Computed values

crystal & space group & system & theory & empty surface states below conduction bottom [eV] & tensile surface stress averaged over directions [N/m] \\
\hline
CsMnI$_{3}$ (11$\bar{2}$0) & P6$_{3}$/mmc & outermost layer half a plane of CsMnI, subsurface 2 I & r2SCAN+U+rVV10 & 0.19 & 0.1 \\
wurtzite AlSb (11$\bar{2}$0) & - & outermost layer AlSb, subsurface AlSb & r2SCAN+rVV10 & 0.28 & 0.5 \\
MgSn$_{2}$O$_{3}$ (101) & Pnma & outermost layer Sn, subsurface O & r2SCAN meta-GGA & 0.41 & 0.7 \\
ZnBe$_{3}$Se$_{4}$ (100) & P$\bar{4}$3m & outermost layer half a plane of Be, subsurface 2 Se & r2SCAN meta-GGA & 0.41 & -0.7 \\
Ba$_{3}$Bi$_{2}$TeO$_{9}$ (0001) & P$\bar{3}$c1 & outermost layer half a plane of Te, subsurface 3 O & r2SCAN meta-GGA & 1.25 & 0.6 \\
CuNiO$_{2}$ (11$\bar{2}$) & C2/m & outermost layer O, subsurface CuNi & r2SCAN+U & 0.53 & 3.5 \\
CuZnF4 & C2/c & (101) surface, ending in 2 F over CuZn & r2SCAN meta-GGA & 0.39 & 0.8 \\
PbC2O4·2H2O & Pnma & (100) surface, ending in 2 O over 2 H & r2SCAN+rVV10 & 0.10 & 0.8 \\